Calculated properties

We ran r²SCAN on a RhSn<sub>2</sub> contact to Ga<sub>2</sub>AsP(001) and found that its interfacial energy per unit area (γ<sub>int</sub>) is 0.93 J/m^2.
When YAu on Cd2SeTe(001) is calculated with r²SCAN, the interfacial energy per unit area (γ<sub>int</sub>) is -0.91 J/m^2.
We ran r²SCAN on a MoSi<sub>2</sub> contact to Si(111), with segregated Ag and found that its interfacial energy per unit area (γ<sub>int</sub>) is 1.76 J/m^2.
When a PtSi contact to Ge(111) is calculated with r²SCAN, the interfacial energy per unit area (γ<sub>int</sub>) is 0.507 J/m^2.